r2SCAN+rVV10 gives La2Sb2Te3 (No. 166) a bulk modulus of 27 GPa.

r2SCAN+U+rVV10 predicts that NiBr2 (No. 166) has a bulk modulus of 28 GPa. Experiment gives NiBr2 (R-3m) a bulk modulus of 26.8 GPa.

DFT-r2SCAN predicts that TiGa10Sr3O20 (No. 12) has a bulk modulus of 110 GPa.

DFT-r2SCAN predicts that Co2Mg3La4 (No. 10) has a bulk modulus of 36 GPa.